First-principles data

Task: estimate the r2SCAN+rVV10 result for Sr₂Pt₂Bi in C2/c.
Answer: wavelength (dip in reflectance) 690 nm and reflectance (dip in reflectance) 42 %

Q: What does r²SCAN give for Ta2Nb2Pd in Fmmm?
A: The plasma frequency is 5.47 eV, the rms Fermi velocity is 4.24 ×10⁵ m/s, the resistivity times mean free path is 7.87 ×10⁻¹⁶ Ω m², the lowest plasma frequency is 4.26 eV, the highest plasma frequency is 6.72 eV and the resistivity times mean free path along best axis is 5.27 ×10⁻¹⁶ Ω m².

Task: estimate the r²SCAN result for TiCo₂NiSi₅ in P3m1 (-0.8% uniaxial deformation along [112̄0]).
Answer: lattice constant a 3.814 Å, lattice constant c 9.432 Å, density 5.124 g/cm³, mean distance to the nearest neighbour 2.307 Å, shortest distance from Ni to its first shell of neighbours 2.319 Å and longest distance from Ni to its first shell of neighbours 2.501 Å

Q: What does r²SCAN give for PaPuP₂ in R3̄m?
A: The wavelength (dip in reflectance) is 510 nm and the reflectance (dip in reflectance) is 32 %.

Task: estimate the r2SCAN+rVV10 result for Cs₂RbAg₂Br₇ in I4/mmm.
Answer: absorption of a small sphere in water (400 to 700 nm) 9.0 μm²/μm³ and absorption of a small sphere in water (700 to 1350 nm) 30 μm²/μm³

Task: estimate the GGA-PBEsol result for MgAuZn2Se4 in I-42m.
Answer: lowest optical phonon at the zone centre (negative if imaginary) 36.64 cm⁻¹

Task: estimate the r2SCAN+rVV10 result for Cs₂PtCl₄ in P4/mmm.
Answer: nearest neighbours (Pt–Cl) 2.32 Å and nearest neighbours (Cs–Cl) 3.49 Å

Q: What does r²SCAN give for Zr₁₀Ir₃Pt₃ in P6̄2m?
A: The Poisson ratio is 0.38, the density is 11 g/cm³ and the hydrostatic bulk modulus is 165 GPa.

Task: estimate the r²SCAN result for HfNbRu₂ in P4/mmm.
Answer: formation energy -0.53 eV per atom

Q: What does r²SCAN give for CaAuInAl in C2/m?
A: The elastic constant (C46) is 0.6 GPa.

Q: What does r²SCAN give for poitevinite (CuSO₄·H₂O)?
A: The rms displacement along one axis at 298 K (Cu) is 0.099 Å, the rms displacement along one axis at 298 K (H) is 0.169 Å, the rms displacement along one axis at 298 K (S) is 0.086 Å and the rms displacement along one axis at 298 K (O) is 0.112 Å.

Task: estimate the HSE result for CsGdW2O8 in P-3m1.
Answer: calculated band gap 6.12 eV